1. LiFeZr2O6 (lithium iron zirconium oxide) [R3, No. 146]: rigid-ion Morse (force field) conventional cell volume (hexagonal axes, Z = 3) 346.3 Å³